formula & space group & case & method & result \\
\hline
wurtzite AlN & P63mc & B on Al's site next to interstitial H & PBE0 & binding energy (positive if they attract) (B_Al(0) + H_i(+1) → B_Al–H_i(+1)) 1.53 eV; binding energy (positive if they attract) (B_Al(0) + H_i(-1) → B_Al–H_i(-1)) 0.12 eV \\
MgNa₂Si₅O₁₂ pyroxene & - & H in an interstitial position (Hᵢ), at the defect's most favorable μ limit & r²SCAN with HSE06 band edges & formation energy with Fermi level at valence band top (charge +1) -2.20 eV; formation energy with Fermi level at valence band top (charge -1) 7.27 eV \\
ScPt5Al2 & I4/mmm & - & PET-OMat-S (machine-learned potential) & shear modulus (Hill average) 82.67 GPa; Young's modulus (Hill average) 216.2 GPa; elastic constant C11 270.9 GPa; elastic constant C12 142.4 GPa; elastic constant C13 151.9 GPa; elastic constant C33 255.0 GPa \\
Bi₂DyO₄I & P4/mmm, No. 123 & Te dopant on an I site (TeI) & r²SCAN with HSE06 band edges & unpaired electrons (charge +1) 0.00; unpaired electrons (charge 0) 1; unpaired electrons (charge -1) 0.00 \\
zinc-blende InP & F-43m & at 600 K & r²SCAN+rVV10 & median free path (heat carriers) 250 nm; median speed (heat carriers) 2.5 km/s; median lifetime (heat carriers) 97 ps \\
BeMgSi₂As₄ & I4̄, No. 82 & - & r2SCAN & formation energy -0.32 eV per atom \\
Li₂Rb₂TeSe & P4mm, No. 99 & - & HSE06 & calculated band gap 3.14 eV \\
Ni₂NbAs₃ & Pmmn, No. 59 & - & r²SCAN+rVV10 & formation energy -0.45 eV per atom \\
RhY₃O₆ & R3̄, No. 148 & calculated at 300 K & r2SCAN & median free path (heat carriers) 90 nm; median speed (heat carriers) 3.1 km/s; median lifetime (heat carriers) 27 ps \\
Ga₂Ca₂O₂Se₃ & P3̄m1, No. 164 & calculated at 300 K & r²SCAN+rVV10 & median free path (heat carriers) 52 nm; median speed (heat carriers) 2.4 km/s; median lifetime (heat carriers) 21 ps \\
Mg7S5Se2 & R-3m & -0.8% biaxial strain in the (0001) plane & mBJ & mean electron effective mass 0.37 electron masses \\
Cu₄Gd₄Rb₂S₉ & C2/m, No. 12 & - & r²SCAN shifted to the HSE06 gap & calculated onset above band gap 0.88 eV; onset of direct absorption at 10 per μm 3.01 eV; direct absorption at 589 nm 0.33 per μm; efficiency of an ideal solar cell 0.5 μm thick by direct absorption 10.1 % \\
AgGaS₂O₈ & C2/m, No. 12 & mobile electrons & r²SCAN with spin–orbit coupling & highest power factor over relaxation time (300 K) 2.9 ×10¹⁰ W/(m K² s); highest power factor over relaxation time (600 K) 8.1 ×10¹⁰ W/(m K² s); highest power factor over relaxation time (900 K) 15 ×10¹⁰ W/(m K² s) \\
double perovskite MoMnBa₂O₆ & Fm3̄m, No. 225 & - & r²SCAN+U shifted to the HSE06 gap & direct absorption at 589 nm 0.00 per μm; efficiency of an ideal solar cell 0.5 μm thick by direct absorption 7.2 % \\
MgSr₃Ge₂ & Ibam, No. 72 & - & r2SCAN & distance to the next valence band 0.13 eV \\
SnCu₃ & P6₃/mmc, No. 194 & - & r2SCAN & states at the Fermi level 0.25 per eV per atom \\